## EuRh3B [Pm-3m]
r2SCAN+rVV10 results
total magnetic moment: 5.54 μB per formula unit

## tetragonal BeZnGe2As4 [No. 121]
HSE06 results
net moment: 0.00 μB/formula unit

## cubic TiCoPdSn [No. 216]
r2SCAN results
total spin moment: 0.00 μB/formula unit

## cubic PbHfF6 [No. 225]
r2SCAN results
magnetic moment: 0.00 μB per formula unit

## cubic Rb4MoS4 [No. 215]
PBEsol results
remark: another spin order may be lower
net moment per formula unit: 2.00 μB

## NaSrYWO6 [F-43m]
r2SCAN results
total magnetic moment: 0.00 μB/formula unit

## tetragonal ScV4Pt5 [No. 83]
PBEsol results
net magnetic moment: 0.00 μB per formula unit

## Y2TeI4 [C2/m]
r2SCAN results
total spin moment: 0.00 μB/formula unit

## rhombohedral Cd3Mn2Te5 [No. 166]
PBE results
remark: not the ground state
total magnetic moment: 9.27 μB per formula unit

## bunsenite (nickel(II) oxide)
LAK results
remark: in its own antiferromagnetic order
magnetic moment: 0.00 μB/formula unit

## orthorhombic Ti5TaPd8 [No. 47]
r2SCAN results
net moment per formula unit: 0.00 μB

## corundum-type V2O3 [R-3c]
r2SCAN results
remark: other calculations of this phase find no net moment
total magnetic moment: 4.0 μB per formula unit

## tetragonal BaIrTe2 [No. 129]
PBEsol results
magnetic moment: 0.00 μB/formula unit

## orthorhombic Nd4ZnTe3 [No. 65]
r2SCAN+rVV10 results
remark: 4f moments left out
total spin moment: 0.00 μB per formula unit

## tetragonal Y3Co2Ni [No. 123]
r2SCAN+rVV10 results
magnetic moment: 1.17 μB/formula unit

## monoclinic CsRbPuBr6 [No. 9]
r2SCAN+U results
net moment per formula unit: 4.00 μB

## rhombohedral LiCaYIr3 [No. 160]
r2SCAN results
remark: the magnetic order is undecided
total magnetic moment: 0.83 μB per formula unit

## tetragonal HfNTe [No. 129]
revTPSS results
net moment per formula unit: 0.00 μB

## triclinic CrIr2MoO10 [No. 1]
r2SCAN results
total spin moment per formula unit: 0.00 μB

## orthorhombic NbGaSi [No. 43]
r2SCAN+D4 results
total magnetic moment: 0.00 μB/formula unit

## Co3Ir2Si5 [P4/mmm]
mBEEF results
remark: another spin order may be lower
total spin moment: 2.49 μB/formula unit

## tetragonal LiZnGe [No. 129]
PBEsol results
magnetic moment: 0.00 μB/formula unit

## orthorhombic NiW2O7 [No. 52]
r2SCAN+U+rVV10 results
remark: the magnetic order is undecided
magnetic moment per formula unit: 0.00 μB

## rhombohedral AmHf(BO3)2 [No. 167]
r2SCAN results
total magnetic moment: 7.0 μB per formula unit

## cubic Laves phase TaCo2
HSE06+D3 results
remark: in its own antiferromagnetic order
net moment per formula unit: 0.00 μB

## Fe2Pt3Ni3 [Cmmm]
WC results
remark: another spin order may be lower
total magnetic moment: 9.60 μB per formula unit

## rhombohedral V6WSe11S3 [No. 146]
r2SCAN+D4 results
remark: the magnetic order is undecided
magnetic moment: 0.00 μB/formula unit

## trigonal VHfTaS6 [No. 156]
PW91 results
remark: another spin order may be lower
M_tot per f.u.: 1.06 μB

## Ca3SiBr2 [Immm]
r2SCAN+rVV10 results
total magnetic moment: 0.00 μB per formula unit

## orthorhombic MgTi10WO24 [No. 71]
HSE06 results
total spin moment per formula unit: 0.00 μB

## MgZn2-type ScOs2
r2SCAN results
magnetic moment: 0.00 μB per formula unit

## trigonal Cs3K(TeO3)2 [No. 164]
r2SCAN+rVV10 results
magnetic moment: 0.00 μB per formula unit